DFT results

crystal & space group & system & method & result \\
\hline
AlYCO & R-3m & - & HSE06 & E_form -1.78 eV atom⁻¹ \\
scandium aluminate perovskite & Pnma & - & r2SCAN+rVV10 & Wulff shape elongation 1.03; Wulff shape flatness 1.09; fractional area of the dominant set of symmetry-equivalent faces on the Wulff polyhedron 53 %; Wulff-averaged surface energy 2.033 J/m^2; energy of formation of a 5 nm nanocrystal -3.489 eV atom⁻¹; degree of sphericity of the equilibrium crystal habit 0.94 \\
Ga3Co2Ca2 & C2/m & - & r2SCAN & magnitude of CQ(Co) 50.7 MHz; highest nuclear quadrupole resonance frequency of cobalt 9.93 MHz \\
Zn2MgS3 & Cmc21 & (100) surface plane, ZnS-terminated, with MgS beneath & r2SCAN & specific surface energy 0.49 J/m^2 \\
ordered Sn0.4375Ge0.375Si0.1875 & P3m1 & - & optB86b-vdW & N(E) within ~0.4 eV of EF 0.168 states/eV per atom \\
Cu3IrSr & Cmcm & - & r2SCAN & unscreened Drude plasma frequency ħω_p 4.14 eV; lowest of the three principal unscreened plasma energies 3.10 eV; lowest plasmon frequency 10.02 eV; LSPR quality factor −ε′/ε″ (λ = 633 nm) 0.12; solar absorptance of an opaque sample 41 %; visible light transmittance of a 10 nm film 28 % \\
V2FeS6 & C2/m & +2% uniaxial deformation along [010] & LDA & N(E) within ~0.2 eV of EF 0.442 states/eV per atom \\
Pd3P2S8 & P-3m1 & - & r2SCAN & E_form -0.40 eV atom⁻¹ \\
CuCo6 & C2/m & - & PBEsol & incompressibility 229 GPa \\
Sn2Ni2Ba & C2/m & - & r2SCAN & interband contribution to ε2 at 3 eV 7.9; interband contribution to ε2 at 5 eV 6.2 \\
AlRhNiTi & F-43m & - & r2SCAN & band gap pressure coefficient 1.1 meV/GPa; calculated bandgap volume deformation potential αV -0.22 eV; calculated direct-gap volume deformation potential aV 0.35 eV; logarithmic derivative of the magnetic moment with respect to volume 1.00; hydrostatic bulk modulus 194 GPa \\
Zn3MgSe3Te & P3m1 & (11-20) biaxial strain, ε = +0.5% & PBEsol & volume per atom 24.8 A^3/atom \\
Rh2ZrSi & Cmcm & - & r2SCAN & interband contribution to ε2 at 3 eV 16; interband contribution to ε2 at 5 eV 9.1 \\
Zr2RhZn & P4/mmm & - & r2SCAN & ρλ product along the least favorable axis 12.5 ×10⁻¹⁶ Ω m² \\
Ac2CeCs2S6 & C2/m & - & r2SCAN+rVV10 & EFG Vzz (Ac) 20.6 ×10²¹ V/m²; η of the EFG at Ac 0.07 \\
Fe4La2Ra2O11 & Cmmm & - & r2SCAN+U & hole mass parallel to the c-axis 1.4 m_e; a-axis hole mass mh,a 1.6 m_e; hole eff. mass (b direction) 43 m_e \\
CuPd6Mg2 & P42/mnm & - & r2SCAN & real permittivity ε′ at 633 nm -6.2; ε2 at 633 nm 17 \\
HgTl4Cl6 & P4/mnc & - & r2SCAN+rVV10 & E_form -1.13 eV atom⁻¹ \\
Al3InP2Sb2 & Cmm2 & - & r2SCAN & calculated E_gap 0.87 eV \\
Cu2InGaSe4 & I-42m & (102) surface, ending in Se over Cu2InGaSe2 & r2SCAN & outward relaxation of surface Se atoms relative to the slab center 0.02 Å \\
Ag3SbSe2S2 & C2 & H_{i} & r2SCAN+rVV10 with HSE06 band edges & ZPL position for hole capture by a center of charge 0 0.89 eV; lattice reorganization energy λ (h⁺ capture, initial q = 0) 0.42 eV; ⟨ħω⟩ (h⁺ capture, initial q = 0) 23 meV; crossing-point barrier for nonradiative multiphonon hole capture by the center in charge state 0 0.13 eV; emission peak energy for radiative hole capture in charge state 0 0.47 eV; free-to-bound emission linewidth at 300 K (hole capture in charge state 0) 0.36 eV \\
C3H10BaNO9P3 & P-1 & - & r2SCAN+rVV10 & average Bader volume of Ba 24.0 Å³; average Bader volume of C 9.8 Å³; average Bader volume of P 3.4 Å³; average Bader volume of O 17.2 Å³; average Bader volume of N 8.5 Å³; average Bader volume of H 3.8 Å³ \\
Sn3PtCa3Ge2 & P-62m & - & r2SCAN & occupation n_5d per Pt atom 9.1; occupied Pt 5d band centre relative to EF -3.81 eV; occupation n_5s per Sn atom 1.5; occupied Sn 5s band centre relative to EF -7.64 eV; occupation n_5p per Sn atom 2.9; occupied Sn 5p band centre relative to EF -3.54 eV \\
Sn4RhIr2 & P1 & - & LDA & N(E) within ~0.4 eV of EF 0.550 states/eV per atom \\